Hartree-Fock run on Sn4Cs4Br5Cl7 (Pm) (remark: doubtful: the cell and its end members may not have kept one structure) finished: E_mix (ref. CsSnBr3 and CsSnCl3, both Pnma) = 1.696 meV atom⁻¹